DFT results

## Ba3Zn2O5 [C2]
r2SCAN meta-GGA results
formation energy: -2.4 eV atom⁻¹

## Hg3SnTe2Cl6 [#12]
r²SCAN+rVV10 results
formation energy: -0.8 eV atom⁻¹

## Ca2VO4 [#55]
r2SCAN meta-GGA results
formation energy: -3.0 eV atom⁻¹

## TaSiC2 [P63mc]
MS-PBEl results
formation energy: 0.1 eV atom⁻¹

## HfTi4Nb [#11]
r2SCAN meta-GGA results
formation energy: 0.1 eV atom⁻¹

## AgInSeTe [I212121]
r2SCAN meta-GGA results
formation energy: -0.4 eV atom⁻¹

## Ba4Pd3PtTe4 [#5]
r2SCAN meta-GGA results
formation energy: -1.3 eV atom⁻¹

## ordered Mo0.5W0.5Ni4 [#10]
r²SCAN+rVV10 results
remark: doubtful: it includes the strain energy of another functional's geometry
formation energy: 0.2 eV atom⁻¹